Computed values

Task: estimate the PBEsol result for Ru₂CoNi (R3̄m).
Answer: lowest optical phonon at the zone centre (negative if imaginary) 103.8 cm⁻¹

Q: What does HISS give for Ti6IrBi (Pm-3)?
A: The lowest optical phonon at the zone centre (negative if imaginary) is 100.0 cm⁻¹.